First-principles data

## C10H6CrO5 (space group P-1)
r²SCAN+rVV10 results
C11: 19.9 GPa
C12: 10.0 GPa
C13: 8.8 GPa
C22: 17.5 GPa
C23: 6.9 GPa
C33: 27.9 GPa

## Pt7Ga2Sn (space group I4/mmm)
DFT-r2SCAN results
C11: 267 GPa
C12: 171 GPa
C13: 170 GPa
C33: 259 GPa
C44: 60.7 GPa
C66: 83.6 GPa

## SiAsS (space group #2)
r²SCAN+rVV10 results
C44: 2.6 GPa
C55: 13.7 GPa
C66: 34.3 GPa
C14: -3.3 GPa
C15: -0.2 GPa
C16: -0.8 GPa

## MgSrO$_{2}$ (space group #62)
DFT-r2SCAN results
C44: 62.7 GPa
C55: 15.8 GPa
C66: 61.7 GPa